[r²SCAN] Ba₃Sb₂O₆ [P1̄, No. 2]: unit cell volume (33 atoms) = 671.9 Å³, volume per atom = 20.36 Å³
[r²SCAN] Pt₂ThSi₂ [P4/nmm, No. 129]: cell volume = 179.3 Å³, number of atoms in the cell = 10
[r²SCAN] Li2BiIO5 [P4mm]: cell volume = 144.6 Å³, number of formula units Z = 1
[PET-MAD-S 1.6 (machine-learned potential)] Al₄Ga₃InN₈ [Pm, No. 6]: conventional cell volume = 182.0 Å³, number of atoms in the cell = 16
[r2SCAN+rVV10] UNiCsSe₃ [Cmcm, No. 63]: unit cell volume = 676.6 Å³, number of formula units Z = 4
[r2SCAN+rVV10] Ni₂Sb₂Te₅ [P1, No. 1]: unit cell volume (Z = 5) = 1219 Å³
[HSE] CaBa₃Te₂Se₂ [Ima2, No. 46]: unit-cell volume = 1192 Å³, number of atoms in the cell = 32
[optB86b-vdW] MoTiN₂ [P3̄m1, No. 164]: unit cell volume = 39.09 Å³, number of formula units Z = 1